DFT results

Within GGA-PBEsol, CoAlF5 (Immm) is found to have a cell volume V of 160.6 Å³, a number of atoms in the cell of 14 and a volume per atom of 11.47 Å³. Zr<sub>2</sub>PoO<sub>6</sub> (P-31m, No. 162) was studied in r²SCAN, where its volume of the conventional unit cell equals 122.0 Å³ and its number of atoms in the cell equals 9. CuZn2WO6 (P21/c) was studied in r²SCAN, where its unit-cell volume (20 atoms) equals 212.2 Å³. Within r2SCAN+rVV10, (NO<sub>2</sub>)ClO<sub>4</sub> (C2/c, No. 15) is found to have a cell volume V of 404.2 Å³ and a number of formula units Z of 4.